We ran r²SCAN on Mg5RhZn in P4/mmm and found that its density of states within about 0.2 eV of the Fermi energy is 0.402 states/eV per atom, its isotropic shear modulus μ (Hill approximation) is 27.79 GPa, its polycrystalline Young's modulus (Hill) is 71.61 GPa, its C11 is 106.2 GPa, its C12 is 20.00 GPa and its C13 is 46.16 GPa. We ran r2SCAN+rVV10 on rhombohedral InNiSc₂O₆ in R3 and found that its density of states within about 0.2 eV of the Fermi energy is 0.335 states/eV per atom, its spin polarisation in the vicinity of the Fermi level is 100 % and its highest spin magnetic moment among all atomic sites is 0.995 μ_B. When tetragonal TaYGe in I4/mmm is calculated with MS2, the density of states within about 0.2 eV of the Fermi energy is 0.998 states/eV per atom. We ran LDA (VWN) on tetragonal HfFe₄Si₃ in P4/mmm and found that its density of states within about 0.2 eV of the Fermi energy is 0.371 states/eV per atom. We ran r²SCAN on monoclinic Mn₂FeTe₄ in C2/m and found that its density of states within about 0.2 eV of the Fermi energy is 0.474 states/eV per atom, its spin polarisation in the vicinity of the Fermi level is 22.88 % and its highest spin magnetic moment among all atomic sites is 3.782 μ_B. When Au2TiAl in P4/mmm is calculated with WC (remark: doubtful: the run may have ended in a false, metastable or unconverged electronic or spin state), the density of states within about 0.2 eV of the Fermi energy is 0.838 states/eV per atom, the mean Fermi velocity ⟨vF⟩ is 4.152 10⁵ m/s and the highest spin magnetic moment among all atomic sites is 0.000 μ_B. We ran r²SCAN on tetragonal Ag₄Pt₅ in I4/m and found that its density of states within about 0.2 eV of the Fermi energy is 0.494 states/eV per atom. We ran HISS+SOC on tetragonal ZnCoBa₂N in P4/mmm and found that its density of states within about 0.2 eV of the Fermi energy is 0.476 states/eV per atom. When hexagonal CuZn in P6̄m2 is calculated with AM05, the density of states within about 0.2 eV of the Fermi energy is 0.300 states/eV per atom and the mean Fermi velocity ⟨vF⟩ is 10.32 10⁵ m/s. When orthorhombic NiOBr in Pmmn is calculated with BEEF-vdW, the density of states within about 0.2 eV of the Fermi energy is 0.556 states/eV per atom, the spin polarisation in the vicinity of the Fermi level is 42.35 % and the highest spin magnetic moment among all atomic sites is 0.692 μ_B. We ran GGA-PBEsol on orthorhombic Mo₇Ti in Cmmm (-3% biaxial (100) strain at constant perpendicular cell length) and found that its density of states within about 0.2 eV of the Fermi energy is 0.655 states/eV per atom, its strain energy is 57.15 meV atom⁻¹ and its direction-averaged in-plane stress σip (positive for tension) is -20.57 GPa. We ran GGA-PBEsol on tetragonal NiTa in P4/mmm (at the lattice parameters of TaPd) and found that its density of states within about 0.2 eV of the Fermi energy is 0.998 states/eV per atom, its mean Fermi velocity ⟨vF⟩ is 4.089 10⁵ m/s, its highest spin magnetic moment among all atomic sites is 0.000 μ_B, its orientationally averaged unscreened plasma frequency is 5.877 eV, its bare in-plane plasma frequency ωp,ab is 6.056 eV and its ωp ∥ c is 5.503 eV. We ran GGA-PBEsol on cubic TlAu₂Y in Fm3̄m and found that its density of states within about 0.2 eV of the Fermi energy is 0.420 states/eV per atom, its mean Fermi velocity ⟨vF⟩ is 8.740 10⁵ m/s, its isotropic shear modulus μ (Hill approximation) is 19.42 GPa, its polycrystalline Young's modulus (Hill) is 54.50 GPa, its C11 is 103.5 GPa and its C12 is 88.91 GPa. When AlB2-type titanium diboride in P6/mmm is calculated with GGA-PBEsol, the density of states within about 0.2 eV of the Fermi energy is 0.129 states/eV per atom. When TiCoGe in P-62m is calculated with WC, the density of states within about 0.2 eV of the Fermi energy is 0.811 states/eV per atom, the spin polarisation in the vicinity of the Fermi level is 7.28 % and the highest spin magnetic moment among all atomic sites is 0.146 μ_B. We ran LDA on YIrAl6 in P4/mmm and found that its density of states within about 0.2 eV of the Fermi energy is 0.349 states/eV per atom. We ran mBEEF on the (10-10) surface of Ta2RuN3 in P-62m (13.3 Å film) and found that its density of states within about 0.2 eV of the Fermi energy is 0.490 states/eV per atom. We ran HISS on tetragonal MgAgCaSi₂ in I4̄m2 and found that its density of states within about 0.2 eV of the Fermi energy is 0.153 states/eV per atom, its isotropic shear modulus μ (Hill approximation) is 48.29 GPa, its polycrystalline Young's modulus (Hill) is 117.0 GPa, its C11 is 122.6 GPa, its C12 is 33.56 GPa and its C13 is 36.34 GPa. We ran r²SCAN on the tetragonal CoMoVTi (110) surface in P4mm (film 4.3 angstroms in thickness) and found that its density of states within about 0.2 eV of the Fermi energy is 1.085 states/eV per atom. When tetragonal PdBaGe₃ in I4mm (at p = 2 GPa) is calculated with HSE06, the density of states within about 0.2 eV of the Fermi energy is 0.310 states/eV per atom. When trigonal CrMo₂W₂N₅ in P3m1 is calculated with GAM, the density of states within about 0.2 eV of the Fermi energy is 0.712 states/eV per atom. We ran AM05 on monoclinic Pt₂Co₃Al in P2/m (at the lattice parameters of FeCo₃Pt₂) and found that its density of states within about 0.2 eV of the Fermi energy is 1.283 states/eV per atom, its spin polarisation in the vicinity of the Fermi level is -48.60 % and its highest spin magnetic moment among all atomic sites is 1.240 μ_B. When cubic Ag₇Ir in Fm3̄m (at p = 3 GPa) is calculated with HSE06, the density of states within about 0.2 eV of the Fermi energy is 0.312 states/eV per atom. We ran HSE06 on the hexagonal Ga₃NiSc₃Ge₂ (101̄0) surface in P6̄2m (film 17.2 angstroms in thickness) and found that its density of states within about 0.2 eV of the Fermi energy is 0.313 states/eV per atom. When hexagonal PbSc₂ in P6₃/mmc is calculated with r2SCAN-L, the density of states within about 0.2 eV of the Fermi energy is 1.633 states/eV per atom. When a (100)-oriented slab of Pd₂PtCo₃ (thickness ≈ 11 Å, indices referred to the ordered cell, Ir substituted for the outermost Pd) is calculated with HSE06, the density of states within about 0.2 eV of the Fermi energy is 0.246 states/eV per atom, the spin polarisation in the vicinity of the Fermi level is -4.53 % and the highest spin magnetic moment among all atomic sites is 2.437 μ_B. When HfW2ZrSi4 in Pm is calculated with optB88-vdW, the density of states within about 0.2 eV of the Fermi energy is 0.276 states/eV per atom. We ran r2SCAN+rVV10 on the trigonal CrMo₂VN₄ (112̄0) surface in P3m1 (film 6.9 angstroms in thickness) and found that its density of states within about 0.2 eV of the Fermi energy is 0.592 states/eV per atom. When Sr4Pt3P in Pmm2 is calculated with LDA, the density of states within about 0.2 eV of the Fermi energy is 0.310 states/eV per atom. We ran vdW-DF-cx on the tetragonal AgZrHf (110) surface in P4/mmm (film 9.0 angstroms in thickness) and found that its density of states within about 0.2 eV of the Fermi energy is 1.306 states/eV per atom. We ran HSE06 on orthorhombic WTa₃ in Immm ([100]–[010] shear strain: +5.4%) and found that its density of states within about 0.2 eV of the Fermi energy is 0.755 states/eV per atom, its mean Fermi velocity ⟨vF⟩ is 5.484 10⁵ m/s, its strain energy is 10.21 meV atom⁻¹ and its tangential stress is 3.295 GPa. We ran r2SCAN+rVV10 on hexagonal Co₅Rh in P6̄2m and found that its density of states within about 0.2 eV of the Fermi energy is 0.739 states/eV per atom, its spin polarisation in the vicinity of the Fermi level is -70.46 % and its highest spin magnetic moment among all atomic sites is 1.932 μ_B.